Computed values

At the HSE level, VMo (space group P4/nmm) shows a computed bandgap energy of 0.0 eV.
According to r²SCAN, Sr2MgIn2N4 (space group C2/m) has a computed bandgap energy of 0.5 eV.
At the vdW-DF3-opt1 level, KPdF6 (space group R-3m) (-2.4% uniaxial strain along [1-100]) shows a computed bandgap energy of 0.0 eV.
According to GW (G0W0@r2SCAN), Dy4Mg2HfZrO12 (space group P-1) (start: r²SCAN) (remark: 4f levels left out) has a computed bandgap energy of 7.0 eV.
According to r²SCAN, Yb2Au2Pb (space group P4/mbm) has a computed bandgap energy of 0.0 eV.
At the HSE level, LiMgWF6 (space group P-31c) shows a computed bandgap energy of 3.9 eV.
According to r2SCAN+rVV10, CeErSe3 (space group Cmcm) (remark: 4f levels left out) has a computed bandgap energy of 0.2 eV.
At the HSE level, OsPS (space group P21/c) shows a computed bandgap energy of 1.7 eV.
According to HSE, InGaSe2 (space group Cm) has a computed bandgap energy of 1.1 eV.
At the DD-r2SCANH with spin-orbit coupling level, MgSnAsP (space group I212121) shows a computed bandgap energy of 1.8 eV.
At the M06 level, NiPtGeO6 (space group Cm) shows a computed bandgap energy of 3.1 eV.
According to r²SCAN, C15 SmRh2 (remark: 4f levels left out) has a computed bandgap energy of 0.0 eV.